Calculated properties

Compound & Symmetry & Functional & Magnetic moment [μB/atom] \\
\hline
trigonal Mg$_{4}$CdZnSbAs$_{3}$ & P3m1, trigonal & r²SCAN & 0.00 \\